At the r2SCAN meta-GGA level, Sr3Pt3Zn [Cmcm] shows a worst-axis resistivity scaling figure of merit ρ_0 × λ of 30.8 ×10⁻¹⁶ Ω m². According to r2SCAN meta-GGA, NaBC4O8 (sodium bis(oxalato)borate) [#63] has an average on-site force constant of Na of 33 N/m, an average on-site force constant of B of 549 N/m, an average on-site force constant of C of 913 N/m and an average on-site force constant of O of 485 N/m. According to r2SCAN shifted to the HSE06 gap, CaInAlS4 [#63] has a theoretical absorption onset energy minus bandgap of 0.68 eV, a direct absorption edge (α = 10 μm⁻¹) of 4.33 eV, an α_dir(589 nm) of 0.00 per μm and an ideal solar cell efficiency for a 0.5 μm thick absorber with direct absorption only of 3.8 %. According to r2SCAN meta-GGA, Pd2AgZn9 [P4/mmm] has a C11 of 145 GPa, a C12 of 95.7 GPa, a C13 of 118 GPa, a C33 of 133 GPa, a C44 of 67.2 GPa and a C66 of 57.3 GPa. At the r2SCAN+rVV10 level, CoPdTe4 [C2/m] shows an imaginary part of the dielectric constant due to interband transitions at 3 eV of 11 and an imaginary part of the dielectric constant due to interband transitions at 5 eV of 4.7. According to r2SCAN meta-GGA, Hg4ZnSeTe4 [R3m] (+1% uniaxial strain along [0001], other dimensions held) has an average nearest-neighbor distance of 2.747 Å, a d_min(Hg–first shell) of 2.680 Å and a longest Hg–X distance (X = first-shell neighbor) of 2.856 Å. At the RPA+ on r2SCAN's orbitals level, Hf_i diffusion in ZnSe (zinc selenide) (4+ charge state) (remark: In r2SCAN a form with the displaced host atom further from the guest, or the host further rearranged, lies up to 0.1 eV below the lowest compact form; this method missed its lab check) shows a migration barrier in all three dimensions of 0.94 eV. According to PBEsol+DMFT, CoAu7 [I4/mmm] (remark: not the ground state) has a largest long-lived d-shell local moment in the paramagnetic state of 1.829 μ_B and a largest unscreened (instantaneous) d-shell local moment of 1.937 μ_B. According to r2SCAN meta-GGA, Mg2RuCu [P4/mmm] has an a-axis lattice constant of 4.164 Å, a c-axis lattice parameter of 3.422 Å, a volumetric mass density of 5.967 g/cc, an average nearest-neighbor distance of 2.695 Å and an average nearest-neighbor distance around Cu (CN = 12) of 2.778 Å. According to r2SCAN+rVV10, PdPt2Bi4 [C2/m] has a theoretical band gap in the presence of spin-orbit coupling of 0.00 eV. According to r2SCAN meta-GGA, Y5Cu3 [#2] has a mean net atomic charge of Y from Bader analysis of 1.27 e and a mean net atomic charge of Cu from Bader analysis of -2.12 e. At the r2SCAN meta-GGA level, YMg16Al12(100) [#217] shows an electron work function of 4.0 eV. According to HSE06 hybrid DFT, KAg2PTe4 [I-42m] has a theoretical lowest direct bandgap of 0.943 eV and a hole effective mass (harmonic mean over directions) of 0.516 m_e. At the r2SCAN meta-GGA level, Rh5IrPt2 [#139] shows a V/N of 14 A^3/atom. According to r2SCAN+rVV10, AgGeTeSe [#99] has a mean Ag Bader volume of 20.1 Å³, a mean Ge Bader volume of 18.9 Å³, a mean Te Bader volume of 31.3 Å³ and a mean Se Bader volume of 26.5 Å³. According to r2SCAN meta-GGA, Mg3Rh2PdIn3 [#189] has an enthalpy of formation of -0.5 eV atom⁻¹.